DFT results

MnFeIrGe (manganese iron iridium germanide) [Pmn2$_1$, #31]
functional: DFT (r2SCAN)
E$_{form}$: -0.19 eV per atom